Calculated properties

Within hybrid DFT (HSE06), LaPtAu2 (C2/c) (at 3 GPa) is found to have a theoretical energy gap of 0.0 eV.
Within DFT (PBEsol), Zn$_{4}$AsPN$_{6}$ (Cm) ((010)-plane biaxial strain: +2%) is found to have a theoretical energy gap of 1.7 eV.